crystal	space group	case	method	remark	density of states within about 0.2 eV of the Fermi energy [states/eV per atom]
Hf₂RhZn(110) surface	P4/mmm, #123	slab thickness = 9.3 Å	r²SCAN	-	0.709
Zr2BiN	P63/mmc	on the lattice of Zr2InN	GGA-PBEsol	-	0.516
Hf₇Ta	I4/mmm, #139	-	rev-vdW-DF2	doubtful: the cells may differ in a second way, such as a distortion that only some of them made, so their differences needn't come from the stated change	1.537
LaPd₂TiZn	I-4m2, #119	-	r2SCAN+rVV10	-	1.114